First-principles data

r²SCAN+rVV10 gives Au2BiSb3 (R-3) a ΔE_hull of 9 meV/atom, a cohesive energy (E_coh) of 3.13 eV atom⁻¹, a density of states at the Fermi level of 0.39 per eV per atom, a γ_bare of 5.58 mJ/(mol K²), a density of 10.42 g/cm³ and a formation enthalpy with spin-orbit coupling of -0.038 eV atom⁻¹. r²SCAN+rVV10 predicts that spinel Lu2MgSe4 has an isochoric heat capacity C_V at T = 50 K of 63.0 J/(mol K), an isochoric heat capacity C_V at T = 100 K of 121.8 J/(mol K), an isochoric heat capacity C_V at T = 200 K of 157.5 J/(mol K), an isochoric heat capacity C_V at T = 298 K of 166.6 J/(mol K), an isochoric heat capacity C_V at T = 600 K of 172.2 J/(mol K) and an isochoric heat capacity C_V at T = 1000 K of 173.6 J/(mol K). r2SCAN predicts that C3Ga2Zr5 (R-3m) has a S_vib at 50 K of 23 J/(mol K), a S_vib at 100 K of 75 J/(mol K), a S_vib at 200 K of 173 J/(mol K), a S_vib at 298 K of 250 J/(mol K), a S_vib at 600 K of 406 J/(mol K) and a S_vib at 1000 K of 530 J/(mol K). r2SCAN predicts that YMgAg (P-62m) has a ΔE_hull of 0.0 meV/atom, a cohesive energy (E_coh) of 3.19 eV atom⁻¹, a density of states at the Fermi level of 0.79 per eV per atom, a γ_bare of 5.55 mJ/(mol K²) and a density of 5.21 g/cm³. r2SCAN predicts that B2 AlY has a ΔE_hull of 41 meV/atom, a cohesive energy (E_coh) of 4.29 eV atom⁻¹, a density of states at the Fermi level of 0.32 per eV per atom, a γ_bare of 1.48 mJ/(mol K²) and a density of 4.12 g/cm³. Experiment gives AlY (Cmcm) a density of 3.921 g/cm³ (X-ray density). PBEsol+DMFT gives RuSn (Pm-3m) a Sommerfeld parameter γ of 0.972 mJ/(mol K²). r2SCAN gives C15 YFe2 (Fd-3m) an isochoric heat capacity C_V at T = 50 K of 19.8 J/(mol K), an isochoric heat capacity C_V at T = 100 K of 49.5 J/(mol K), an isochoric heat capacity C_V at T = 200 K of 66.9 J/(mol K), an isochoric heat capacity C_V at T = 298 K of 71.1 J/(mol K), an isochoric heat capacity C_V at T = 600 K of 73.8 J/(mol K) and an isochoric heat capacity C_V at T = 1000 K of 74.4 J/(mol K). r²SCAN+U+rVV10 gives dirubidium manganese tetrachloride (Rb2MnCl4) (I4/mmm) a S_vib at 50 K of 51.1 J/(mol K), a S_vib at 100 K of 126.7 J/(mol K), a S_vib at 200 K of 230.3 J/(mol K), a S_vib at 298 K of 296.8 J/(mol K), a S_vib at 600 K of 416.5 J/(mol K) and a S_vib at 1000 K of 504.7 J/(mol K). r2SCAN gives CuPd2Ti3 (Cmmm) a ΔE_hull of 66 meV/atom, a cohesive energy (E_coh) of 4.75 eV atom⁻¹, a density of states at the Fermi level of 0.77 per eV per atom, a γ_bare of 10.98 mJ/(mol K²) and a density of 7.75 g/cm³. PBEsol+DMFT gives ordered Hf0.5Zr0.5V5 (C2/m) a Sommerfeld parameter γ of 37.896 mJ/(mol K²). r²SCAN+rVV10 gives Ag3HfTe4 (P-43m) a ΔE_hull of 93 meV/atom, a cohesive energy (E_coh) of 3.60 eV atom⁻¹, a density of states at the Fermi level of 0.96 per eV per atom, a γ_bare of 18.16 mJ/(mol K²), a density of 6.65 g/cm³ and a formation enthalpy with spin-orbit coupling of -0.325 eV atom⁻¹. r2SCAN predicts that half-Heusler HfIrSb has a min. optical phonon freq. at Γ (imag. as negative) of 163.2 cm^-1, an average linear thermal expansion coefficient at room temperature of 6.244 ×10⁻⁶ K⁻¹, a thermodynamic Grüneisen parameter γ_th at room temperature of 1.687, a heat capacity at room temperature under constant pressure of 72.33 J/(mol K) and an entropy S at T = 298.15 K of 106.77 J/(mol K).